First-principles data

crystal; space group; method; result
HgInPTe; R3m, #160; r2SCAN+rVV10; unit cell volume (hexagonal axes, 12 atoms) 355.3 Å³
Y2Sn3; Cmcm, #63; PET-OMat-S (machine-learned potential); "unit cell volume 572.3 Å³; number of formula units Z 4"
Ti5MoN6; C2/m; r2SCAN; unit cell volume (24 atoms) 229.4 Å³
Mg3Ir4Ge; Im-3m; r2SCAN; "unit cell volume 228.0 Å³; number of formula units Z 2; volume per atom 14.25 Å³"
Ba6AlSbP; P-6, #174; r2SCAN; "unit cell volume 362.8 Å³; number of atoms in the cell 9; volume per atom 40.31 Å³"
Cs2BaW2O8; R-3m, #166; r2SCAN; "unit cell volume (hexagonal axes) 778.4 Å³; number of formula units Z 3"
Sr2Sc2O5; P4/mmm, #123; PBEsol; "unit cell volume 127.6 Å³; number of formula units Z 1; volume per atom 14.18 Å³"
NiPt3B; R-3m, #166; r2SCAN; "unit cell volume (hexagonal axes, 30 atoms) 410.7 Å³; volume per atom 13.69 Å³"
ScInN2; Cm; PET-MAD-S 1.6+D3(BJ) (machine-learned potential); "unit cell volume 282.9 Å³; number of formula units Z 6; volume per atom 11.79 Å³"
Rb2TeO3; C2/m; r2SCAN; unit cell volume (24 atoms) 562.1 Å³
PbSnSeTe; P2/m, #10; PET-OMat-S (machine-learned potential); "unit cell volume (Z = 2) 252.4 Å³; volume per atom 31.54 Å³"
Mg8Pd2Sn3; Cmmm, #65; r2SCAN; unit cell volume (26 atoms) 579.5 Å³
Cs3PaPu3Se8; R-3m, #166; r2SCAN+rVV10; "unit cell volume (hexagonal axes) 1600 Å³; number of atoms in the cell 45"
Co2PtNiAl2; P4mm, #99; BEEF-vdW; unit cell volume (Z = 1) 74.40 Å³
InGa2Al2P5; Imm2; SevenNet-0+D3(BJ) (machine-learned potential); "unit cell volume 422.8 Å³; number of atoms in the cell 20; volume per atom 21.14 Å³"
Co2Ag2Ni; I4mm, #107; PBEsol; unit cell volume (Z = 2) 129.5 Å³